formula  space group  case  theory  remark  result
NiCuIn4  P4/mmm  on the lattice of NiAgIn4  PBEsol  -  density of electronic states g(E) within roughly 0.2 eV on either side of the Fermi level 0.391 states/eV per atom; polarization-averaged intraband plasma energy 7.024 eV; ab-plane unscreened plasma frequency 7.157 eV; c-axis Drude plasma frequency 6.751 eV; bulk resistivity × MFP, directional mean 10.59 10⁻¹⁶ Ω m²; in-plane ρλ product 10.24 10⁻¹⁶ Ω m²
VFeNi2  No. 123  +1% biaxial strain in the (001) plane, other dimensions held  BEEF-vdW  doubtful  density of electronic states g(E) within roughly 0.2 eV on either side of the Fermi level 0.856 states/eV per atom; Fermi-surface average of vF 1.975 10⁵ m/s; near-EF spin polarization -92.87 %; highest spin magnetic moment among all atomic sites 2.018 μB; strain-induced change in total energy 2.619 meV per atom; average in-plane stress (σxx + σyy)/2 (tensile > 0) 3.566 GPa